Computed values

r2SCAN predicts that ZrMgN2 [#141] has an electronic permittivity of 8.04, an ionic permittivity of 43.1, a refractive index of 2.84, a birefringence of 0.124, a reflectance below the gap of 0.229 and an electronic polarisability of 7.66 Å³ per formula unit. PBEsol gives ferroelectric lithium niobate a lowest optical phonon at the zone centre (negative if imaginary) of 147.8 cm⁻¹, a mean electronic relative permittivity of 5.446, a long-wavelength refractive index (mean over directions) of 2.334 and a birefringence (extraordinary less ordinary index) of -0.040. When it is measured, the electronic permittivity is 4.5 (single crystal, at 1060 nm, square of refractive index at 1.06 um), the refractive index is 2.286 (single crystal, n0) and the size of the birefringence is 0.09 (single crystal, at 589 nm). r2SCAN+U gives Mn2La3Sb3O14 [#166] an effective density of valence states at 300 K of 5.8e+20 per cm³, a distance to the next valence band of its spin of 0.00 eV and a distance to the valence top of the other spin of 0.70 eV. r2SCAN with HSE06 band edges predicts that the Rh self-interstitial in O3-RhNaO2 [#166] has a unpaired electrons (charge +2) of 1, a unpaired electrons (charge +1) of 0.00, a unpaired electrons (charge 0) of 1 and a unpaired electrons (charge -1) of 0.00. r2SCAN gives HfCoAs2 [P4/nmm] an interband ε2 (3 eV) of 15 and an interband ε2 (5 eV) of 9.2. r2SCAN predicts that RuYO4 [#14] (remark: without LO-TO splitting) has a top optical phonon of 759 cm⁻¹. r2SCAN predicts that a ZnSr2O3(100) slab [#71] has a surface ionization energy of 2.91 eV. r2SCAN gives Ga4Sc4La3 [#71] a states at the Fermi level per eV per atom of its element (La 5d) of 0.62, a states at the Fermi level per eV per atom of its element (La 4f) of 0.068, a states at the Fermi level per eV per atom of its element (Sc 3d) of 0.93, a states at the Fermi level per eV per atom of its element (Ga 4s) of 0.014 and a states at the Fermi level per eV per atom of its element (Ga 4p) of 0.17.